{"compound": "Ti3Ga2N", "space_group": "P4132", "method": "r2SCAN", "optical dielectric constant (real part, 633 nm)": 10, "imaginary dielectric function ε_2(633 nm)": 17}
{"compound": "LiLa2NbO6", "space_group": "R3", "method": "MACE-MPA-0 (machine-learned potential)", "shear modulus (VRH average) [GPa]": 41.02, "VRH Young's modulus [GPa]": 99.72, "second-order elastic constant C11 [GPa]": 162.4, "second-order elastic constant C12 [GPa]": 68.22, "second-order elastic constant C13 [GPa]": 22.03, "second-order elastic constant C33 [GPa]": 60.18}